MGGAC run on LaTeF [P4/nmm] finished: CBM effective mass = 0.42 m0
r2SCAN shifted to the HSE06 gap run on K2TlYO4 [P2/m] finished: long-wavelength limit of the optical refractive index n∞ = 1.97, ε∞ = 3.90, refractive index n (λ = 589 nm) = 2.05, zero-frequency electronic birefringence Δn(0) = 0.121, birefringence at 589 nm = 0.148, Vd = 14
HSE06+D3 run on C2HgN2Se2 [C2/m] finished: unit-cell parameter a = 11.28 Å, b = 4.186 Å, c-axis length = 6.890 Å, volumetric mass density = 4.216 g/cc, average nearest-neighbour interatomic distance = 1.540 Å, cell angle beta (conventional cell) = 96.44 deg
DFT (PBEsol) run on Hf2PtSe3Te3, Br_Se center (site 2 of 3) in a sheet, sublattice concentration 1/9 (remark: doubtful) finished: work function Φ = 5.02 eV
r2SCAN meta-GGA run on FeNi4 [Cmmm] finished: ⟨γ⟩_Wulff = 2.359 J/m², particle flatness (Wulff model) = 1.02, degree of elongation of the equilibrium particle shape = 1, sphericity of the equilibrium crystal shape = 0.93, ΔEf (5 nm particle) = 0.102 eV per atom
r2SCAN meta-GGA run on Mg15Te4Se11 [P21] finished: volumetric mass density = 3.43 g/cc, decomposition energy ΔEd (compound minus competing phases) = 9 meV per atom, cohesive energy = 3.44 eV per atom
r2SCAN meta-GGA run on Sc2Ni2Sn [Cmmm], 119Sn Mössbauer spectrum finished: Sn isomer shift relative to CaSnO3 or SnO2 = 1.80 mm/s, tin quadrupole splitting Δ = 1.59 mm/s, principal component of the electric field gradient at the tin site = -17.6 ×10²¹ V/m², quadrupole asymmetry parameter for tin = 0.74
r2SCAN meta-GGA run on KLiMgS2 [I-4m2] finished: bulk modulus divided by modulus of rigidity = 2.30, longitudinal acoustic velocity = 4.71 km s⁻¹, shear sound velocity = 2.47 km s⁻¹, average sound speed v_avg = 2.77 km s⁻¹, TD = 293 K, minimum phonon thermal conductivity = 0.68 W/(m·K)
r2SCAN meta-GGA run on post-perovskite calcium metastannate, evaluated at temperature T = 300 K finished: cubic force at classical thermal amplitudes (% of harmonic) = 15, percentage of the inverse lifetime of heat-carrying phonons due to four-phonon collisions = 6, tunnelling contribution as a percentage of thermal conductivity = 3
r2SCAN meta-GGA run on Sc3Ir2Ga3 [P-62m] finished: 400–700 nm absorption cross section per volume of a sphere in water in the small-particle limit = 18 μm²/μm³, 700–1350 nm absorption cross section per volume of a sphere in water in the small-particle limit = 3.6 μm²/μm³
DFT (PBEsol) run on AgIn3Sb3 [I4mm], pressurized to 3 GPa finished: calculated E_gap = 0.00 eV
HSE06 hybrid DFT run on BiSc3(BO3)4 [R32] finished: calculated smallest direct gap = 5.37 eV, calculated electronic band gap Eg with SOC included = 4.14 eV
r2SCAN+U run on barium hexafluoronickelate(IV) [R-3m] finished: basal-plane hole effective mass = 2.9 m0, hole effective mass along the c axis = 11 m0
r2SCAN+U run on Ba3CoRu2O9 [P-3m1] finished: bulk modulus divided by modulus of rigidity = 1.93, longitudinal acoustic velocity = 6.03 km s⁻¹, shear sound velocity = 3.34 km s⁻¹, average sound speed v_avg = 3.72 km s⁻¹, TD = 470 K, minimum phonon thermal conductivity = 1.3 W/(m·K)
r2SCAN with HSE06 band edges run on α-trisilicon tetranitride, Ti_Si center, 6c (0.08, 0.51, 0) finished: (0/-) thermodynamic transition level above the valence band edge = 4.17 eV, (0/-) thermodynamic transition level below the conduction band edge = 1.97 eV, (-/2-) thermodynamic transition level above the valence band edge = 5.62 eV, (-/2-) thermodynamic transition level below the conduction band edge = 0.52 eV
r2SCAN shifted to the HSE06 gap run on K3Np2O5F2 [I4/mmm] finished: long-wavelength limit of the optical refractive index n∞ = 1.89, ε∞ = 3.56, refractive index n (λ = 589 nm) = 2.01, zero-frequency electronic birefringence Δn(0) = 0.200, birefringence at 589 nm = 0.280, energy at which direct absorption first reaches 1 per micrometre = 2.69 eV